{"compound": "cubic Cs2TiI6", "method": "r²SCAN+D3(BJ)-ATM", "conventional cell volume (Z = 4) [Å³]": 1521, "volume per atom [Å³]": 42.25}
{"compound": "HgCr2Se4", "space_group": "Fd-3m", "method": "r2SCAN meta-GGA", "conventional cell volume [Å³]": 1270, "number of atoms in the cell": 56}
{"compound": "stannite Cu2CdSiTe4", "space_group": "I-42m, #121", "method": "DFT (PBEsol)", "conventional cell volume (16 atoms) [Å³]": 437.8}
{"compound": "ottemannite Sn2S3", "space_group": "Pnma", "method": "B3LYP", "remark": "it relaxed far from the starting structure", "conventional cell volume [Å³]": 585.8, "number of atoms in the cell": 20, "volume per atom [Å³]": 29.29}
{"compound": "RbLiSn2P2", "space_group": "P-3m1", "method": "optB88-vdW", "conventional cell volume (6 atoms) [Å³]": 161.2}
{"compound": "Ti2CSi", "space_group": "Pmc21", "method": "r2SCAN meta-GGA", "conventional cell volume (Z = 2) [Å³]": 94.51, "volume per atom [Å³]": 11.81}
{"compound": "YAl11", "space_group": "I41/amd", "method": "r2SCAN meta-GGA", "conventional cell volume (Z = 4) [Å³]": 848.6}
{"compound": "WCu8", "space_group": "I4/mmm", "method": "DFT (PBEsol)", "conventional cell volume (Z = 2) [Å³]": 214.7, "volume per atom [Å³]": 11.93}
{"compound": "tetragonal Au1 Co2 Hf1", "space_group": "P4/mmm, #123", "method": "DFT (PBEsol)", "conventional cell volume [Å³]": 55.33, "number of formula units Z": 1, "volume per atom [Å³]": 13.83}
{"compound": "FeRu2In", "space_group": "R-3m", "method": "DFT (PBEsol)", "conventional cell volume (hexagonal axes, Z = 3) [Å³]": 173.2, "volume per atom [Å³]": 14.44}
{"compound": "MgZnO2", "space_group": "R3m", "method": "DFT-LDA", "conventional cell volume (hexagonal axes) [Å³]": 136.2, "number of atoms in the cell": 12, "volume per atom [Å³]": 11.35}
{"compound": "cubic ordered Si0.5Sn0.125Ge0.375", "space_group": "P-43m, #215", "method": "DFT (PBE)", "conventional cell volume (8 atoms) [Å³]": 186.9}
{"compound": "NiCu3", "space_group": "Pmm2", "method": "PET-OMat-S (machine-learned potential)", "conventional cell volume [Å³]": 45.97, "number of atoms in the cell": 4}
{"compound": "orthorhombic C3 Mo1 Nb1 W1", "space_group": "Amm2, #38", "method": "HSE06 hybrid DFT", "conventional cell volume [Å³]": 127.0, "number of formula units Z": 2, "volume per atom [Å³]": 10.58}
{"compound": "CaInAlCl2F4", "space_group": "C2", "method": "r2SCAN meta-GGA", "conventional cell volume [Å³]": 369.0, "number of atoms in the cell": 18, "volume per atom [Å³]": 20.50}
{"compound": "Fe5Ga3", "space_group": "Cmmm", "method": "r²SCAN+rVV10", "conventional cell volume [Å³]": 201.0, "number of formula units Z": 2}
{"compound": "rhombohedral ordered In0.875Ga0.125Se", "space_group": "R3m, #160", "method": "r²SCAN+D3(BJ)", "conventional cell volume (hexagonal axes) [Å³]": 1388, "number of atoms in the cell": 48}
{"compound": "cubic Nb3 W1", "space_group": "Pm-3n, #223", "method": "MACE-MPA-0 (machine-learned potential)", "conventional cell volume [Å³]": 143.1, "number of formula units Z": 2, "volume per atom [Å³]": 17.89}
{"compound": "trigonal Mo1 O6 W2", "space_group": "P-31m, #162", "method": "HSE06 hybrid DFT", "conventional cell volume (Z = 1) [Å³]": 95.48, "volume per atom [Å³]": 10.61}
{"compound": "orthorhombic Cu1 Mn1 O1 Se1", "space_group": "Pmmn, #59", "method": "r²SCAN+rVV10", "conventional cell volume (8 atoms) [Å³]": 118.0, "volume per atom [Å³]": 14.75}
{"compound": "orthorhombic In1 Mg1 Zn2", "space_group": "Amm2, #38", "method": "r2SCAN meta-GGA", "conventional cell volume (Z = 2) [Å³]": 151.5}
{"compound": "orthorhombic Ca1 Ga1 In1 O4", "space_group": "Pnma, #62", "method": "HSE06 hybrid DFT", "conventional cell volume [Å³]": 317.8, "number of atoms in the cell": 28}
{"compound": "Sr2CdO2I2", "space_group": "P21/c", "method": "r²SCAN+rVV10", "conventional cell volume [Å³]": 350.4, "number of atoms in the cell": 14, "volume per atom [Å³]": 25.03}
{"compound": "γ′-Fe4N", "method": "r2SCAN meta-GGA", "conventional cell volume [Å³]": 54.59, "number of atoms in the cell": 5, "volume per atom [Å³]": 10.92}
{"compound": "monoclinic Mn17 Zr2", "space_group": "Cm, #8", "method": "r2SCAN meta-GGA", "conventional cell volume [Å³]": 584.8, "number of atoms in the cell": 38}
{"compound": "monoclinic K2 S3 Sb1 Se2 V1", "space_group": "P21/m, #11", "method": "r²SCAN+rVV10", "conventional cell volume [Å³]": 521.3, "number of atoms in the cell": 18}
{"compound": "orthorhombic Ca1 Ga4 Ir1", "space_group": "Pmma, #51", "method": "r2SCAN meta-GGA", "conventional cell volume (Z = 2) [Å³]": 219.0}
{"compound": "CuCdAlTe3", "space_group": "C2221", "method": "r²SCAN+rVV10", "conventional cell volume [Å³]": 704.6, "number of atoms in the cell": 24}
{"compound": "rhombohedral Br1 Hg2 P1", "space_group": "R3m, #160", "method": "PBE+D3(BJ)", "conventional cell volume (hexagonal axes, 12 atoms) [Å³]": 357.8, "volume per atom [Å³]": 29.81}
{"compound": "Sr3Cu2AuAs3", "space_group": "Cmcm", "method": "r²SCAN+rVV10", "conventional cell volume (36 atoms) [Å³]": 820.1, "volume per atom [Å³]": 22.78}
{"compound": "Cs2CdS2O6", "space_group": "R-3m", "method": "DFT (PBEsol)", "conventional cell volume (hexagonal axes, 33 atoms) [Å³]": 574.4}
{"compound": "TaMnGe4", "space_group": "C2/m", "method": "PET-OMat-S (machine-learned potential)", "conventional cell volume (12 atoms) [Å³]": 184.3}